Calculated properties

Mn$_{5}$O$_{8}$ [C2/m], gap: HSE06, wavelength: 193, thickness: 500 | r²SCAN+U with independent particles and HSE06's gap, at long wavelengths | long-wave refractive index by independent particles: 2.47 | long-wave birefringence by independent particles: 0.173
pyrite-type zinc diselenide [Pa$\bar{3}$], gap: HSE06, wavelength: 589, thickness: 500 | r²SCAN with independent particles and HSE06's gap, at long wavelengths | long-wave refractive index by independent particles: 3.03 | long-wave birefringence by independent particles: 0.000
columbite magnesium niobate, gap: HSE06, wavelength: 589, thickness: 500 | r²SCAN with independent particles and HSE06's gap, at long wavelengths | long-wave refractive index by independent particles: 2.13 | long-wave birefringence by independent particles: 0.102